DFT results

r2SCAN meta-GGA gives Ca3Ni2Si2 in Pbcm an electric field gradient V_zz at Ni of 4.47 ×10²¹ V/m², a nickel electric field gradient (EFG) asymmetry parameter of 0.56, a Ni quadrupolar coupling constant C_Q (absolute value) of 17.5 MHz and a frequency of the uppermost Ni NQR line of 9.21 MHz.